{"formula": "Cs3TiF7 (cesium titanium fluoride)", "sg": "P4/mbm", "xc": "PBE", "unit cell volume (Z = 2) [Å³]": 477.5, "volume per atom [Å³]": 21.70}